compound; symmetry; functional; result
Ba3YTe4; Cmmm; r2SCAN+rVV10; "unit-cell volume 618.2 Å³; number of formula units Z 2; volume per atom 38.64 Å³"
TiCoGe2; P4/mmm; PBE; "unit-cell volume 56.17 Å³; number of atoms in the cell 4"
CuGaTeSe; Cc; PBEsol+D3(BJ); "unit-cell volume 383.9 Å³; number of atoms in the cell 16"
W2Ru3Pt3; P-6m2; HSE06; "unit-cell volume 114.8 Å³; number of atoms in the cell 8"
HfV2Ga4; I4/mmm; PBEsol; unit-cell volume (14 atoms) 208.0 Å³
Ba3ZrSn2O9; P4/mmm; PBE; "unit-cell volume 221.5 Å³; number of formula units Z 1"
SrZnSi; P-6m2; WC; "unit-cell volume 69.74 Å³; number of atoms in the cell 3; volume per atom 23.25 Å³"
CaCuCl4; I4/mcm; PBEsol; unit-cell volume (Z = 4) 529.1 Å³
NaMg6AlGe3O13(OH)F; P-1; r²SCAN; unit-cell volume (54 atoms) 592.4 Å³
B-holmium oxide; -; HSE06; "unit-cell volume 402.6 Å³; number of formula units Z 6"
SiMo4Ge7; Pm; r²SCAN; "unit-cell volume 186.2 Å³; number of formula units Z 1"
L1₁-ordered PtCu; -; TPSS; "unit-cell volume (hexagonal axes) 81.86 Å³; number of formula units Z 3; volume per atom 13.64 Å³"